LiSr₄B₃N₆ (No. 229) by DFT (r2SCAN) -> average Bader volume of Li 3.5 Å3, average Bader volume of Sr 17.4 Å3, average Bader volume of B 3.7 Å3, average Bader volume of N 20.4 Å3
ScTiNi₂H₆ (No. 38) by DFT (r2SCAN) -> average Bader volume of Sc 9.6 Å3, average Bader volume of Ti 9.2 Å3, average Bader volume of Ni 12.2 Å3, average Bader volume of H 4.9 Å3
hafnium tritelluride (No. 63) by r2SCAN+rVV10 -> average Bader volume of Hf 14.8 Å3, average Bader volume of Te 34.5 Å3
Sc₃RuC₄ (No. 12) by DFT (r2SCAN) -> average Bader volume of Sc 9.5 Å3, average Bader volume of Ru 16.2 Å3, average Bader volume of C 11.9 Å3
CrMnNi₄Sn₂ (No. 166) by DFT (r2SCAN) -> average Bader volume of Cr 11.3 Å3, average Bader volume of Mn 11.2 Å3, average Bader volume of Ni 13.2 Å3, average Bader volume of Sn 16.9 Å3
YMg₃Zn₄ (No. 123) by DFT (r2SCAN) -> average Bader volume of Y 16.6 Å3, average Bader volume of Mg 6.8 Å3, average Bader volume of Zn 28.1 Å3
Li₃MnPtO₆ (No. 5) by DFT (r2SCAN) -> average Bader volume of Li 3.0 Å3, average Bader volume of Mn 6.5 Å3, average Bader volume of Pt 11.8 Å3, average Bader volume of O 13.1 Å3
Sr₆AgIn₃ (No. 11) by DFT (r2SCAN) -> average Bader volume of Sr 24.6 Å3, average Bader volume of Ag 50.7 Å3, average Bader volume of In 52.3 Å3
KPbRhBr₆ (No. 163) by r2SCAN+rVV10 -> average Bader volume of K 21.9 Å3, average Bader volume of Pb 26.4 Å3, average Bader volume of Rh 14.6 Å3, average Bader volume of Br 38.0 Å3
C₁₂H₃₀CdI₁₀N₆O₆ (No. 2) by r2SCAN+rVV10 -> average Bader volume of N 17.4 Å3, average Bader volume of H 5.3 Å3, average Bader volume of Cd 14.5 Å3, average Bader volume of C 7.9 Å3, average Bader volume of O 16.3 Å3, average Bader volume of I 46.2 Å3
Sc₄Rh₃Al (No. 123) by DFT (r2SCAN) -> average Bader volume of Sc 10.6 Å3, average Bader volume of Rh 24.9 Å3, average Bader volume of Al 21.0 Å3
Tl₂CuHgBr₆ (No. 12) by r2SCAN+U+rVV10 -> average Bader volume of Tl 32.2 Å3, average Bader volume of Cu 12.5 Å3, average Bader volume of Hg 23.8 Å3, average Bader volume of Br 33.8 Å3
CaRu2SiP (I4mm) by DFT (r2SCAN) -> average Bader volume of Ca 12.7 Å3, average Bader volume of Ru 18.6 Å3, average Bader volume of Si 14.1 Å3, average Bader volume of P 17.6 Å3
Sr₂RhCu₃Ga₄ (No. 115) by DFT (r2SCAN) -> average Bader volume of Sr 18.2 Å3, average Bader volume of Rh 22.1 Å3, average Bader volume of Cu 18.0 Å3, average Bader volume of Ga 18.8 Å3
PdTe2 (P-3m1) by r2SCAN+rVV10 -> average Bader volume of Pd 18.3 Å3, average Bader volume of Te 27.6 Å3
La6Ir3Sn (P21/m) by DFT (r2SCAN) -> average Bader volume of La 25.9 Å3, average Bader volume of Ir 35.6 Å3, average Bader volume of Sn 43.3 Å3
Ra₄TeI₅ (No. 71) by r2SCAN+rVV10 -> average Bader volume of Ra 35.4 Å3, average Bader volume of Te 58.2 Å3, average Bader volume of I 57.2 Å3
TiCd (No. 129) by DFT (r2SCAN) -> average Bader volume of Ti 15.7 Å3, average Bader volume of Cd 21.7 Å3
Y₂RhAl₃ (No. 194) by DFT (r2SCAN) -> average Bader volume of Y 16.2 Å3, average Bader volume of Rh 31.1 Å3, average Bader volume of Al 17.3 Å3
Rb₃K(SeO₃)₂ (No. 164) by DFT (r2SCAN) -> average Bader volume of Rb 27.2 Å3, average Bader volume of K 18.1 Å3, average Bader volume of Se 20.8 Å3, average Bader volume of O 18.1 Å3
MnFeIrSi (No. 216) by DFT (r2SCAN) -> average Bader volume of Mn 9.2 Å3, average Bader volume of Fe 10.8 Å3, average Bader volume of Ir 18.7 Å3, average Bader volume of Si 10.6 Å3
Tl2Mn2TiS6 (C2/m) by DFT (r2SCAN) -> average Bader volume of Tl 29.2 Å3, average Bader volume of Mn 10.0 Å3, average Bader volume of Ti 8.9 Å3, average Bader volume of S 25.6 Å3
AgSbCl₆ (No. 84) by r2SCAN+rVV10 -> average Bader volume of Ag 19.5 Å3, average Bader volume of Sb 12.3 Å3, average Bader volume of Cl 28.3 Å3
Cu₂PdO₄ (No. 12) by r2SCAN+U -> average Bader volume of Cu 9.8 Å3, average Bader volume of Pd 11.3 Å3, average Bader volume of O 11.1 Å3
GaIrS₃ (No. 11) by r2SCAN+rVV10 -> average Bader volume of Ga 13.6 Å3, average Bader volume of Ir 15.8 Å3, average Bader volume of S 23.6 Å3
SrPt₆B₂ (No. 191) by DFT (r2SCAN) -> average Bader volume of Sr 16.6 Å3, average Bader volume of Pt 20.5 Å3, average Bader volume of B 5.9 Å3
V₁₂Ge₃Sb (No. 47) by DFT (r2SCAN) -> average Bader volume of V 11.8 Å3, average Bader volume of Ge 18.3 Å3, average Bader volume of Sb 22.0 Å3
thallium tetrachlorozincate (No. 11) by r2SCAN+rVV10 -> average Bader volume of Tl 30.6 Å3, average Bader volume of Zn 11.9 Å3, average Bader volume of Cl 30.2 Å3
hexagonal MnPtGa by DFT (r2SCAN) -> average Bader volume of Mn 11.2 Å3, average Bader volume of Pt 21.7 Å3, average Bader volume of Ga 12.3 Å3
SrGa₂Al₄ (No. 65) by DFT (r2SCAN) -> average Bader volume of Sr 19.1 Å3, average Bader volume of Ga 27.6 Å3, average Bader volume of Al 16.0 Å3
NbCrB (No. 62) by DFT (r2SCAN) -> average Bader volume of Nb 12.8 Å3, average Bader volume of Cr 10.5 Å3, average Bader volume of B 11.0 Å3
C₂₆H₄₂Si₂ (No. 2) by r2SCAN+rVV10 -> average Bader volume of Si 4.6 Å3, average Bader volume of C 11.8 Å3, average Bader volume of H 7.1 Å3